{"formula": "film of TiN 2 nm thick with scandium and oxygen co-segregated at its Σ5(210) grain boundaries", "xc": "DFT-PBE", "dissolution energy of Cu [eV]": 0.601, "energy barrier for Cu migration [eV]": 0.691, "grain-boundary energy γ_GB [J/m²]": 1.38}